silver pyrotungstate (Ag2W2O7) (P-1), fluorine at the oxygen position (FO), on the 2i (0.17, 0.51, 0.7) site by r2SCAN with HSE06 band edges (remark: further charges may be stable) -> ZPL for capture of a valence-band hole (initial charge state 0) 2.19 eV, Franck–Condon relaxation energy on hole trapping by the 0 charge state 0.53 eV, average vibrational quantum for hole capture by a center of charge 0 84 meV, lower bound on the HR factor for hole capture at charge 0 6.3, classical barrier height E_b for nonradiative h⁺ capture at q = 0 1.29 eV, peak photon energy emitted if hole capture by the 0 charge state is radiative 1.66 eV
aluminum orthovanadate (AlVO4) (P-1), silicon at the vanadium position (Si_V), on the 2i (0.2, 0.1, 0.84) site by r2SCAN with HSE06 band edges (remark: further charges may be stable) -> 0–0 transition energy for electron capture starting from charge state 0 2.85 eV, relaxation energy for electron capture in charge state 0 1.09 eV, mean phonon energy ħω for electron capture at q = 0 73 meV, HR factor S, lower limit (e⁻ capture, charge state 0) 14.9, classical electron capture barrier for charge state 0 0.71 eV, peak emission energy E_em for electron capture at charge 0 (if radiative) 1.76 eV
rubidium potassium sulfide (RbKS) (Pnma), hydrogen in an interstitial position (H_i) by r2SCAN+rVV10 with HSE06 band edges -> ZPL for capture of a valence-band hole (initial charge state 0) 1.99 eV, Franck–Condon relaxation energy on hole trapping by the 0 charge state 1.60 eV, average vibrational quantum for hole capture by a center of charge 0 136 meV, classical barrier height E_b for nonradiative h⁺ capture at q = 0 0.02 eV
Ba2BiInS5 (Cmc21), Bi on In's site by r2SCAN+rVV10 with HSE06 band edges (remark: further charges may be stable) -> 0–0 transition energy for electron capture starting from charge state +1 1.96 eV, relaxation energy for electron capture in charge state +1 0.31 eV, mean phonon energy ħω for electron capture at q = +1 31 meV, HR factor S, lower limit (e⁻ capture, charge state +1) 9.9, classical electron capture barrier for charge state +1 2.19 eV, peak emission energy E_em for electron capture at charge +1 (if radiative) 1.65 eV